Hf$_7$TiC$_2$N$_2$ (Pmm2) / MACE-MPA-0 (machine-learned potential) / cell volume V: 187.3 Å³ / number of formula units Z: 1
GaSi$_2$P$_3$ (P4/m) / r2SCAN meta-GGA / cell volume V: 502.1 Å³ / number of atoms in the cell: 24 / volume per atom: 20.92 Å³
In$_3$Al$_2$P$_3$As$_2$ (R3m) / PET-OMat-S+D3(BJ) (machine-learned potential) / cell volume V (hexagonal axes): 731.9 Å³ / number of formula units Z: 3 / volume per atom: 24.40 Å³
Cr$_2$Ni (Fmmm) / HSE06 hybrid DFT / cell volume V (12 atoms): 130.0 Å³
Sr4TiGeV2O12 (P4/mmm) / r2SCAN+U / cell volume V: 230.2 Å³ / number of formula units Z: 1 / volume per atom: 11.51 Å³
WNi2Si3 (Pmc21) / GGA-PBEsol / cell volume V (Z = 2): 152.3 Å³
Ga$_2$AlBP$_4$ (I$\bar{4}$2m) / PBEsol+D3 / cell volume V: 283.5 Å³ / number of formula units Z: 2
Ta$_3$C$_2$P (R32) / PET-OMAD-S (machine-learned potential) / cell volume V (hexagonal axes, Z = 3): 231.1 Å³
LaThO$_2$(IO$_4$) (Pc) / r2SCAN+D4 / cell volume V: 268.0 Å³ / number of atoms in the cell: 18
Al$_4$PAs$_3$ (Pmm2) / GGA-PBE / cell volume V: 183.1 Å³ / number of formula units Z: 1
kesterite-type Cu$_2$ZnGeSe$_4$ / SevenNet-l3i5 (machine-learned potential) / cell volume V (Z = 2): 360.7 Å³
Y$_2$Rh$_5$Zn$_2$ (R$\bar{3}$m) / r2SCAN meta-GGA / cell volume V (hexagonal axes): 911.0 Å³ / number of formula units Z: 6
NbVCN (P-3m1) / r2SCAN meta-GGA / cell volume V (8 atoms): 79.60 Å³ / volume per atom: 9.950 Å³
InGa$_3$Sb$_4$ (R3m) / GGA-PBE / cell volume V (hexagonal axes, 24 atoms): 759.3 Å³
NpCoC$_2$ (P4/nmm) / r2SCAN meta-GGA / cell volume V (8 atoms): 91.12 Å³
Ca$_3$Rh$_4$Sn$_4$ (I$\bar{4}$3m) / r2SCAN meta-GGA / cell volume V (Z = 2): 508.9 Å³ / volume per atom: 23.13 Å³
CaZnAl (P-62m) / GGA-PBEsol / cell volume V (9 atoms): 185.8 Å³ / volume per atom: 20.64 Å³
CoPd$_3$ (Pm$\bar{3}$m) / r2SCAN+rVV10 / cell volume V: 56.20 Å³ / number of formula units Z: 1
TlInAs$_2$ (P4/mmm) / GGA-PBEsol / cell volume V (Z = 1): 96.93 Å³ / volume per atom: 24.23 Å³
In$_2$SnO$_5$ (P$\bar{1}$) / r2SCAN+rVV10 / cell volume V: 400.0 Å³ / number of formula units Z: 4
rock-salt ScN (Fm$\bar{3}$m) / HSE06 hybrid DFT / cell volume V (Z = 4): 90.48 Å³
fcc Au / RPBE / cell volume V (4 atoms): 75.16 Å³ / volume per atom: 18.79 Å³
CrCu$_3$Al$_2$ (Cmmm) / SevenNet-0 (machine-learned potential) / cell volume V (12 atoms): 158.1 Å³ / volume per atom: 13.18 Å³
BaAu2(CN)4 (I4/mmm) / r2SCAN meta-GGA / cell volume V: 435.8 Å³ / number of formula units Z: 2
ZrZn$_2$Ga (I4/mmm) / GGA-PBEsol / cell volume V: 132.0 Å³ / number of formula units Z: 2 / volume per atom: 16.50 Å³
SnSiO$_4$ (P$\bar{3}$m1) / r2SCAN meta-GGA / cell volume V (12 atoms): 261.8 Å³
Cu$_2$Li$_2$MoO$_4$ (C2/m) / r2SCAN meta-GGA / cell volume V: 178.6 Å³ / number of atoms in the cell: 18
Sr$_3$MnN$_3$ (P6$_3$/m) / r2SCAN meta-GGA / cell volume V: 268.0 Å³ / number of formula units Z: 2
Rb$_3$Ag$_2$HgCl$_9$ (P$\bar{3}$m1) / r2SCAN+rVV10 / cell volume V (Z = 1): 400.4 Å³
YZn4In (Cmmm) / PET-OMAD-S (machine-learned potential) / cell volume V: 213.9 Å³ / number of formula units Z: 2
Sr$_2$TiFeO$_6$ (P4/mmm) / PET-OMat-S (machine-learned potential) / cell volume V (Z = 1): 121.1 Å³
Zr3S4Se2 (P3m1) / r2SCAN+rVV10 / cell volume V (Z = 1): 213.8 Å³